First-principles data

BaGa2Si2O8 in P-3 by SevenNet-l3i5 (machine-learned potential) => unit cell volume (13 atoms) 204.4 Å³
Nb4Ga2BC in P312 by r2SCAN => conventional cell volume (24 atoms) 354.1 Å³
Pa3Tc2PdSn3 in P-62m by r2SCAN => unit-cell volume 192.2 Å³, number of atoms in the cell 9
NaTlSe2 in R-3m by r²SCAN+rVV10 => unit-cell volume (hexagonal axes, 12 atoms) 298.9 Å³
LaCuSTe in R-3m by PBEsol => cell volume V (hexagonal axes, Z = 6) 595.5 Å³
MgCdGeTe4 in I-4 by r²SCAN+rVV10 => unit cell volume (14 atoms) 458.6 Å³, volume per atom 32.76 Å³
RbAgNpS3 in Cmcm by r²SCAN+rVV10 => cell volume (24 atoms) 612.5 Å³
Nb3Pt in Cm by r2SCAN => unit cell volume 554.2 Å³, number of formula units Z 8
TlHo2(AsO4)3 in I41/a by r²SCAN+rVV10 => volume of the unit cell 822.2 Å³, number of atoms in the cell 72
Bi2FeO5 in Pmc2_1 by r²SCAN+U => volume of the unit cell 465.3 Å³, number of formula units Z 4
CsRbCu2TiO4 in Ima2 by r²SCAN+rVV10 => unit-cell volume (Z = 4) 649.1 Å³
Ca23CdZr4O32 in Cmmm by r²SCAN0 => unit cell volume (120 atoms) 1717 Å³
HfMoCo4Zn2 in P4/mmm by r2SCAN => unit cell volume (Z = 1) 104.4 Å³
Ru5Si in P2/m by r2SCAN => conventional cell volume (6 atoms) 80.83 Å³
CuCdAs in P6_3mc by PET-MAD-S 1.6 (machine-learned potential) => volume of the unit cell (6 atoms) 125.9 Å³
ZnO in P4_2/mmc by PBE => cell volume 49.61 Å³, number of formula units Z 2
MnCuP in P-62m by r2SCAN => unit-cell volume (Z = 3) 121.6 Å³
Li2Ba2AsBi in Amm2 by PBEsol => unit cell volume (Z = 8) 1404 Å³
Cs2ScInI6 in Fm-3m by PBE => conventional cell volume 1950 Å³, number of formula units Z 4
Rh2PtAl3 in P4/mmm by optB88-vdW => volume of the unit cell 85.09 Å³, number of atoms in the cell 6
Ag2YInI6 in R3 by r²SCAN+rVV10+SOC => unit cell volume (hexagonal axes) 1103 Å³, number of formula units Z 3
Ta4BC in I422 by PET-OMAD-S (machine-learned potential) => volume of the conventional unit cell 156.1 Å³, number of formula units Z 2, volume per atom 13.01 Å³
TaCr2AlC2 in P6_3/mmc by PBEsol => volume of the conventional unit cell (Z = 2) 133.9 Å³, volume per atom 11.16 Å³
Hf3TiSSe7 in Cm by MACE-MPA-0+D3(BJ) (machine-learned potential) => conventional cell volume (24 atoms) 545.9 Å³
K5CuBi2 in R-3m by PET-OMat-S (machine-learned potential) => cell volume V (hexagonal axes) 935.7 Å³, number of formula units Z 3
Ge4SeTe3 in P4/mmm by PET-OMAD-S (machine-learned potential) => cell volume V 197.7 Å³, number of formula units Z 1, volume per atom 24.71 Å³
Li2NbBiO6 in R3 by r²SCAN+rVV10 => volume of the unit cell (hexagonal axes, Z = 3) 348.4 Å³
MgHf3Ru4 in P4/mmm by r2SCAN => volume of the conventional unit cell 131.3 Å³, number of atoms in the cell 8
alpha-Ti by PBE => volume of the unit cell 34.59 Å³, number of atoms in the cell 2, volume per atom 17.30 Å³
NaYW2O8 in I-4 by r²SCAN0 => volume of the conventional unit cell 298.4 Å³, number of atoms in the cell 24
TaPdAu in Ama2 by r2SCAN => unit cell volume 195.7 Å³, number of atoms in the cell 12
LiHoTe2 in Fd-3m by r²SCAN+rVV10 => volume of the conventional unit cell (Z = 16) 1793 Å³